1. ScHfZn3 in Cmcm: DFT (r2SCAN) R(450 nm) 40 %, R(550 nm) 47 %, R(633 nm) 54 %, R(650 nm) 56 %
2. ScMg2Pd5 in I4/mmm: DFT (r2SCAN) R(450 nm) 62 %, R(550 nm) 57 %, R(633 nm) 51 %, R(650 nm) 51 %
3. Ti4GaAl5 in P4/m: DFT (r2SCAN) R(450 nm) 50 %, R(550 nm) 51 %, R(633 nm) 52 %, R(650 nm) 53 %
4. ScTi5 in P-62m: DFT (r2SCAN) R(450 nm) 58 %, R(550 nm) 61 %, R(633 nm) 59 %, R(650 nm) 59 %
5. CaAg8Al4 in I4/mmm: DFT (r2SCAN) R(450 nm) 65 %, R(550 nm) 65 %, R(633 nm) 69 %, R(650 nm) 70 %
6. Ca2AgGe in Fm-3m: DFT (r2SCAN) R(450 nm) 55 %, R(550 nm) 52 %, R(633 nm) 55 %, R(650 nm) 54 %
7. Ca2Au3In4 in Pnma: DFT (r2SCAN) R(450 nm) 63 %, R(550 nm) 60 %, R(633 nm) 60 %, R(650 nm) 60 %
8. La2YC6 in C2/m: DFT (r2SCAN) R(450 nm) 19 %, R(550 nm) 71 %, R(633 nm) 85 %, R(650 nm) 86 %
9. Ag4GeP10 in R3m: DFT (r2SCAN) R(450 nm) 37 %, R(550 nm) 37 %, R(633 nm) 36 %, R(650 nm) 36 %
10. Sc4IrZn3 in P4/mmm: DFT (r2SCAN) R(450 nm) 44 %, R(550 nm) 46 %, R(633 nm) 52 %, R(650 nm) 53 %
11. Pd2AgGa8 in C2/m: DFT (r2SCAN) R(450 nm) 73 %, R(550 nm) 72 %, R(633 nm) 73 %, R(650 nm) 73 %
12. MgCu4Zn2 in I4/mmm: DFT (r2SCAN) R(450 nm) 66 %, R(550 nm) 80 %, R(633 nm) 81 %, R(650 nm) 80 %